Computed values

When Y₂Rh₄Zn₂B (yttrium rhodium zinc boride) (No. 139) is calculated with DFT (r2SCAN), the reflectance (450 nm) is 53 %, the reflectance (550 nm) is 50 %, the reflectance (633 nm) is 53 % and the reflectance (650 nm) is 53 %.
We ran DFT (r2SCAN) on Mg2Zn15Al2 (R-3m) and found that its quadrupole coupling size (Al) is 6.50 MHz and its highest NQR line (Al) is 1.95 MHz.
We ran r2SCAN+rVV10 with HSE06 band edges on a TaNi₃(100) (Pmmn)/SrCaSi(100) (Pnma) Schottky contact (remark: this method failed a lab check: a barrier's change between two metals on one substrate) and found that its electron barrier is 0.48 eV and its hole barrier is 0.37 eV.
We ran r2SCAN-L on TiRhAl₂ intermetallic (No. 139) (at 4.5 gigapascals) and found that its net magnetic moment is 0.33 μB/atom.
When KSmSe₄ (potassium samarium selenide) (No. 125) is calculated with r2SCAN+rVV10 shifted to the HSE06 gap, the refractive index at 589 nm (across c) is 3.14 and the refractive index at 589 nm (along c) is 2.38.
We ran r2SCAN+U on BaF₄OV (No. 29) and found that its bulk over shear modulus is 2.26, its longitudinal sound speed is 4.40 km/s, its transverse sound speed is 2.32 km/s, its mean sound speed is 2.60 km/s, its Debye temperature is 322 K and its minimum lattice thermal conductivity is 0.87 W/(m K).
We ran BEEF-vdW on neutral W(Ti) (14-fold site) in Ti₃W intermetallic (No. 63) (W-rich case, periodic cell with 32 atoms) (remark: doubtful: it includes the strain energy of another functional's geometry) and found that its formation energy is 0.24 eV.
We ran PBEsol+DMFT on Co₂NiCu₂ intermetallic (No. 166) and found that its largest lasting moment of a d shell in the paramagnet is 0.896 μB, its largest instantaneous moment of a d shell is 1.622 μB and its mass enhancement of the quasiparticles is 2.328.
We ran DFT (r2SCAN) on pyrite-type PdN2 (Pa-3) and found that its field gradient Vzz (N) is -2.07 ×10²¹ V/m², its field gradient's asymmetry (N) is 0.00, its quadrupole coupling size (N) is 1.03 MHz and its highest NQR line (N) is 0.769 MHz.
When BaGa2O4 (P-31m) is calculated with r2SCANh, of the electrons alone, at long wavelengths, the birefringence is 0.037 and the refractive index is 1.768.
We ran hybrid DFT (HSE06) on Cl₄Cs₂I₂Te (No. 87) and found that its mean electron effective mass is 0.41 m_e.
We ran r2SCAN+rVV10 on C₉H₁₃NOS₂ (No. 11) and found that its elastic constant (C46) is -0.6 GPa.
When the (110) facet of IrCu₈ intermetallic (No. 139) (10.8 Å thick film) is calculated with DFT (PBEsol), the work function is 4.62 eV.
When GeS(001) (Pnma)/BaSnO₃(110) (Pm3̄m) is calculated with r2SCAN+rVV10 with HSE06 band edges, the valence offset (film less substrate) is 1.95 eV and the conduction offset (film less substrate) is 1.06 eV.
When BiCs₂K₂PZn (No. 160) is calculated with DFT (PBEsol) (remark: doubtful), the mean electronic relative permittivity is 5.691 and the long-wavelength refractive index (mean over directions) is 2.386.
When the (100) facet of Y₂Pt₂In intermetallic (No. 127) (top layer a half-occupied layer of In, then Pt) is calculated with DFT (r2SCAN), the outer atoms move out from slab middle (In) is -0.22 Å.
When Ca₂Ge₃Ni₄Sb (No. 115) is calculated with DFT (r2SCAN), the field gradient Vzz (Ca) is 0.78 ×10²¹ V/m², the field gradient's asymmetry (Ca) is 0.34, the quadrupole coupling size (Ca) is 0.773 MHz, the highest NQR line (Ca) is 0.164 MHz, the field gradient Vzz (Sb) is -20.0 ×10²¹ V/m² and the field gradient's asymmetry (Sb) is 0.00.
When PdGa₄ intermetallic (No. 114) is calculated with DFT (r2SCAN), the electrons per atom (filled shells, Pd 4d) is 9.2, the band centre from the Fermi level (filled shells, Pd 4d) is -4.03 eV, the electrons per atom (filled shells, Ga 4s) is 1.2, the band centre from the Fermi level (filled shells, Ga 4s) is -6.01 eV, the electrons per atom (filled shells, Ga 4p) is 1.9 and the band centre from the Fermi level (filled shells, Ga 4p) is -4.37 eV.
When HSeY (No. 187) is calculated with DFT (r2SCAN), the onset of strong absorption (10 per μm) is 3.339 eV, the reflectance at 589 nm is 26.01 %, the refractive index at 589 nm is 3.082, the extinction coefficient at 589 nm is 0.000, the refractive index at 193 nm is 1.891 and the extinction coefficient at 193 nm is 2.323.
When CaCl₆CsSb (No. 149) is calculated with DFT-LDA (remark: doubtful: it relaxed to a cell whose proportions differ from the given one's by over 8%), the formation energy is -1.96 eV/atom.
When CaCuO2 (P4/mmm) is calculated with DFT (r2SCAN), the mean linear thermal expansion (100 K) is 6.3 ppm/K, the mean linear thermal expansion (200 K) is 11.6 ppm/K, the mean linear thermal expansion (300 K) is 13.6 ppm/K, the mean linear thermal expansion (400 K) is 14.6 ppm/K, the mean linear thermal expansion (500 K) is 15.0 ppm/K and the mean linear thermal expansion (700 K) is 15.5 ppm/K.
When neutral Hᵢ in GeS₄Sb₂ (No. 160) (28 atoms per supercell, pure elements as reference) is calculated with rev-vdW-DF2, the formation energy is 0.54 eV.
We ran DFT (r2SCAN) on Li4(BH4)(NH2)3 (I213) and found that its formation energy is -0.51 eV/atom.
When Cd₂P₄SiSn (No. 82) (start: r²SCAN) is calculated with GW (G₀W₀@r2SCAN), the calculated band gap is 1.98 eV.